DFT results

| Crystal | Symmetry | Theory | Result |
|---|---|---|---|
| La2Rh2Zn15 | R-3m | r2SCAN | L* (CIELAB colour) 83; CIELAB red-green coordinate a* -1; colour coordinate b* 3; colour coordinate C* (CIELAB) 3 |
| V2NiGa | P4/mmm | r2SCAN | L* (CIELAB colour) 78; CIELAB red-green coordinate a* 2; colour coordinate b* 1; colour coordinate C* (CIELAB) 2 |
| Ba3CaAu | Pm-3m | r2SCAN | L* (CIELAB colour) 85; CIELAB red-green coordinate a* -1; colour coordinate b* 14; colour coordinate C* (CIELAB) 14 |
| intermetallic Ti6MoPd | I4/mmm | r2SCAN | L* (CIELAB colour) 80; CIELAB red-green coordinate a* -1; colour coordinate b* 1; colour coordinate C* (CIELAB) 2 |
| ZnGe2P | Pmm2 | r2SCAN | L* (CIELAB colour) 65; CIELAB red-green coordinate a* 0.00; colour coordinate b* -1; colour coordinate C* (CIELAB) 1 |
| intermetallic MgCu2Au6 | C2/m | r2SCAN | L* (CIELAB colour) 84; CIELAB red-green coordinate a* 8; colour coordinate b* 13; colour coordinate C* (CIELAB) 16 |
| AlTa6C3S6 | C2/m | r2SCAN | L* (CIELAB colour) 64; CIELAB red-green coordinate a* 0.00; colour coordinate b* -4; colour coordinate C* (CIELAB) 4 |
| calcium silver silicide Ca2AgSi2 | C2/m | r2SCAN | L* (CIELAB colour) 71; CIELAB red-green coordinate a* -1; colour coordinate b* -4; colour coordinate C* (CIELAB) 4 |
| intermetallic LaZrPt | P4/nmm | r2SCAN | L* (CIELAB colour) 77; CIELAB red-green coordinate a* 1; colour coordinate b* 1; colour coordinate C* (CIELAB) 1 |
| Y3ZnN | Pnma | r2SCAN | L* (CIELAB colour) 72; CIELAB red-green coordinate a* 1; colour coordinate b* -1; colour coordinate C* (CIELAB) 1 |
| intermetallic FePdGa2 | P4/mmm | r2SCAN | L* (CIELAB colour) 79; CIELAB red-green coordinate a* -1; colour coordinate b* 8; colour coordinate C* (CIELAB) 8 |
| intermetallic CoGaAl2 | Cmcm | r2SCAN | L* (CIELAB colour) 79 |
| intermetallic La2Pt4Al5 | Fmmm | r2SCAN | L* (CIELAB colour) 77; CIELAB red-green coordinate a* -1; colour coordinate b* 6; colour coordinate C* (CIELAB) 7 |
| europium neptunium nitride EuNpN3 | Imma | r2SCAN | L* (CIELAB colour) 67; CIELAB red-green coordinate a* -2; colour coordinate b* 1; colour coordinate C* (CIELAB) 2 |
| Sr2AuN | Cmcm | r2SCAN | L* (CIELAB colour) 69; CIELAB red-green coordinate a* 5; colour coordinate b* 9; colour coordinate C* (CIELAB) 10 |
| ReOF3 | P42/mnm | r2SCAN+rVV10 | L* (CIELAB colour) 65; CIELAB red-green coordinate a* -6; colour coordinate b* 30; colour coordinate C* (CIELAB) 31 |